Simulation summary

LaSnOS2 (P4/nmm), 119Sn Mössbauer parameters / r2SCAN / isomer shift against CaSnO3 or SnO2 (Sn) 2.57 mm/s / quadrupole splitting (Sn) 1.64 mm/s / field gradient Vzz (Sn) -19.8 ×10²¹ V/m² / field gradient's asymmetry (Sn) 0.00
ZnGa2ZrN4 (P3m1) / r2SCAN / density 6.17 g/cm³ / energy above competing phases 17 meV/atom / cohesive energy 4.87 eV/atom
Tl3PbBr5 (P212121) / r2SCAN and r2SCAN+rVV10 / highest polar longitudinal frequency 141 cm-1
CoMn2O6 (C2/m) / r2SCAN+U+rVV10 / mean phonon frequency (Co) 342 cm-1 / mean phonon frequency (Mn) 336 cm-1 / mean phonon frequency (O) 502 cm-1
Au3Ge2Sb2 (P-1) / r2SCAN / field gradient Vzz (Ge) -5.87 ×10²¹ V/m² / field gradient's asymmetry (Ge) 0.77 / quadrupole coupling size (Ge) 27.8 MHz / highest NQR line (Ge) 4.40 MHz / field gradient Vzz (Sb) -8.99 ×10²¹ V/m² / field gradient's asymmetry (Sb) 0.11
CuInS2(110) covered by LiBr(100), lattice match 2 / r2SCAN+rVV10 with HSE06 band edges / valence offset (film less substrate) -1.78 eV / conduction offset (film less substrate) 3.17 eV
Sc4BiS2 (Cmcm) / r2SCAN / reflectance (450 nm) 32 % / reflectance (550 nm) 41 % / reflectance (633 nm) 48 % / reflectance (650 nm) 48 %
Ba6P2NSe (P21/c) / r2SCAN+rVV10 / magnetic moment 0.1 μB/atom
Mg3ZnO4 (Cmmm), -2% biaxial strain in the (001) plane / r2SCAN / lattice constant a 5.839 Å / lattice constant b 8.262 Å / lattice constant c 3.018 Å / density 4.614 g/cm³ / mean distance to the nearest neighbour 2.060 Å / shortest distance from O to its first shell of neighbours 2.043 Å
Ta2VO6 (C2/m) / r2SCAN+U / magnetic moment 0.0 μB/atom
Li2Mg2(SO4)3 (Pbcn), Mg vacancy defect / HSE06 / transition level above valence band (-1/-2) 1.78 eV / transition level below conduction band (-1/-2) 5.99 eV
UB4O8 (C2/c) / r2SCAN+U shifted to the HSE06 gap / refractive index at 589 nm (nearly perpendicular to the bc plane) 1.88 / refractive index at 589 nm (along b) 1.88 / refractive index at 589 nm (at 4° from c) 1.95
Sc3Ru2Zn (P-3m1) / r2SCAN / volume 17 Å³/atom
HfTiAg (P4/nmm) / r2SCAN / formation energy -0.1 eV/atom
La4Pt6O19 (I23), neutral O vacancy defect / r2SCAN / change of the net moment by a vacancy -3.75 μB
ordered Hf0.5Ti1.5Ga (P-3m1) / PBEsol / lowest optical phonon at the zone centre (negative if imaginary) 110.5 cm⁻¹